Computed values

Formula & Symmetry & Theory & Remark & Result \\
\hline
thallium silver zirconium selenide TlAgZr2Se5 & P21/m, No. 11 & r²SCAN+rVV10 & - & unit cell volume (18 atoms) 487.1 Å³; volume per atom 27.06 Å³ \\
Bi4SiS7 & P-3m1, No. 164 & HSE06+D3 & - & unit cell volume 280.7 Å³; number of atoms in the cell 12 \\
Mg3Hg2S3Te2 & I-4m2 & PBEsol & - & unit cell volume 545.3 Å³; number of formula units Z 2 \\
Cd4S3Se & Pm, No. 6 & PET-OMat-S (machine-learned potential) & - & unit cell volume 216.6 Å³; number of formula units Z 1 \\
cobalt platinum silicide CoPt3Si4 & Pm, No. 6 & PBE & - & unit cell volume (8 atoms) 116.1 Å³ \\
cesium cadmium arsenide CsCdAs & P4/nmm, No. 129 & r²SCAN+rVV10 & - & unit cell volume (6 atoms) 185.2 Å³ \\
CrRh12Zn3 intermetallic & P4/mmm, No. 123 & r2SCAN & - & unit cell volume (Z = 1) 217.8 Å³ \\
cubic cobaltosic oxide & - & rVV10 & - & unit cell volume 542.1 Å³; number of atoms in the cell 56 \\
Au2HfAl intermetallic & Fm-3m, No. 225 & revPBE+D3 & - & unit cell volume 277.0 Å³; number of formula units Z 4 \\
BaAg2SiSe3S & Cm & r²SCAN+D3(BJ) & - & unit cell volume 397.9 Å³; number of atoms in the cell 16 \\
strontium lanthanum rhodium oxide Sr3LaRhO6 & R-3c, No. 167 & r2SCAN & - & unit cell volume (hexagonal axes, Z = 6) 978.8 Å³ \\
LiSbO2 & C2/c, No. 15 & PBEsol & - & unit cell volume 198.8 Å³; number of formula units Z 4 \\
titanium niobium nitride TiNbN2 & P-6m2, No. 187 & MACE-MPA-0 (machine-learned potential) & - & unit cell volume (4 atoms) 41.51 Å³; volume per atom 10.38 Å³ \\
manganese cobalt gallium germanide Mn3Co6Ga2Ge & P-3m1, No. 164 & PBEsol & - & unit cell volume 134.4 Å³; number of atoms in the cell 12; volume per atom 11.20 Å³ \\
cesium sodium cadmium fluoride CsNa2CdF5 & Immm, No. 71 & LDA & - & unit cell volume 278.4 Å³; number of formula units Z 2; volume per atom 15.47 Å³ \\
Ag6TeSe6 & R-3m, No. 166 & SevenNet-0 (machine-learned potential) & - & unit cell volume (hexagonal axes) 968.5 Å³; number of formula units Z 3 \\
CuSn intermetallic & P2/m, No. 10 & PBEsol & - & unit cell volume (6 atoms) 112.7 Å³; volume per atom 18.78 Å³ \\
hcp elemental lithium & P63/mmc, No. 194 & HSE06 & - & unit cell volume (2 atoms) 41.38 Å³ \\
wurtzite GaP & P63mc & PBE & - & unit cell volume (Z = 2) 83.36 Å³ \\
CrAg2 & Cmcm & r2SCAN & not the ground state & unit cell volume 206.7 Å³; number of formula units Z 4 \\
barium aluminum oxide BaAl4O7 & C2/c, No. 15 & MACE-MPA-0 (machine-learned potential) & - & unit cell volume 686.9 Å³; number of atoms in the cell 48 \\
MgZn3S3Te & P3m1 & r²SCAN+D4 & - & unit cell volume (8 atoms) 178.0 Å³ \\
palladium boride Pd3B & R-3c, No. 167 & r2SCAN & - & unit cell volume (hexagonal axes, Z = 6) 317.3 Å³; volume per atom 13.22 Å³ \\
rubidium auride & Pm-3m, No. 221 & r2SCAN & - & unit cell volume (Z = 1) 68.87 Å³ \\
Ag7Cu2 intermetallic & P-1, No. 2 & EAM (force field) & - & unit cell volume 145.4 Å³; number of formula units Z 1 \\
ordered AgInTe0.5Se1.5 & Fmm2, No. 42 & PBE & - & unit cell volume (32 atoms) 971.2 Å³ \\
rhombohedral KNbO3 & R3m & LDA & - & unit cell volume (hexagonal axes, 15 atoms) 185.5 Å³ \\
CsCl-type LiAg & Pm-3m & LDA & - & unit cell volume 28.43 Å³; number of atoms in the cell 2 \\
Hf3Mg2GeO10 & Cm, No. 8 & PBEsol & - & unit cell volume 403.9 Å³; number of formula units Z 2 \\
Ag5Au3 intermetallic & Amm2, No. 38 & r2SCAN & - & unit cell volume 278.2 Å³; number of atoms in the cell 16 \\
chalcopyrite CdSiSb2 & - & r²SCAN+rVV10 & - & unit cell volume (Z = 4) 478.4 Å³; volume per atom 29.90 Å³ \\
Gd2MgAu2 intermetallic & P4/mbm, No. 127 & r2SCAN & - & unit cell volume (10 atoms) 242.6 Å³ \\